First-principles data

r2SCAN meta-GGA gives Mg2ZrPd8 (C2/m) an abs. cross section per particle volume (small sphere in water, 400–700 nm) of 13 μm²/μm³ and an abs. cross section per particle volume (small sphere in water, 700–1350 nm) of 4.6 μm²/μm³.
HSE06 hybrid DFT gives BVO4 (I41/amd) a calculated E_g (direct) of 2.438 eV.